First-principles data

Crystal	Space group	System	Method	Remark	Heat of formation [eV per atom]
NpKRb2Se4	#10	-	r²SCAN+rVV10	-	-1.4
MgBa2Sb2	#164	-	r²SCAN	-	-0.8
Sc2YN3	#71	-	r²SCAN	-	-2.0
ZnNd2BaO5	#140	-	r²SCAN	-	-3.0
ScLaO2Te	#107	-	SCAN+rVV10	-	-3.1
Hf0.25Ti0.75O2	#61	configurationally random alloy	r²SCAN	-	-3.4
cobalt monogermanide (CoGe)	#62	-	r²SCAN	-	-0.1
CuBaH3	#36	-	r²SCAN	-	-0.4
Zr2HfN	#36	-	SevenNet-0 (machine-learned potential)	-	-1.0
In2BaO4	#62	-	r²SCAN+rVV10	-	-2.2
CuHg2SbS4	#121	-	r²SCAN	-	-0.2
In3Au2Co6Pd	#156	-	r²SCAN	doubtful: it includes the strain energy of another functional's geometry	0.1
Sc6TeO12	#148	-	r²SCAN	-	-3.3
Zn2Ir2CoFeNb2	#115	-	r²SCAN	-	-0.3
FeY3Ge3	#12	-	r²SCAN	-	-0.8
Fr2KDyCl6	Fm-3m	-	r²SCAN+rVV10	-	-2.5
Rb2Ag3CrO4	Ibam	-	PBE+U	-	-1.0
HfTb2S5	#62	-	r²SCAN	-	-2.2
LiSi2P3	Cmc21	-	r²SCAN+rVV10	-	-0.4
Ni5USi3	#123	-	rev-vdW-DF2	doubtful: it includes the strain energy of another functional's geometry	-0.5
W2GaKO8	#164	-	r²SCAN	-	-2.3
Mg9Zn2O10(OH)F	P21/m	-	r²SCAN+rVV10	-	-2.7
CuMoZr2	#225	-	HSE	-	0.0
GaYGe	#194	-	LDA	doubtful: it includes the strain energy of another functional's geometry	-0.7